Calculated properties

An In_Hf-F_O pair in monoclinic hafnia was studied in HSE06 (remark: shallow levels aren't counted), where its upper limit of the stable charge-state range equals 1 e and its q_min (most negative stable charge) equals -2 e.